1. Heusler GaMnCo₂, -1% equibiaxial strain in (111): r2SCAN volume 11.3 Å3/atom
2. NbTeF2 in P-1: r²SCAN+rVV10 volume 18.7 Å3/atom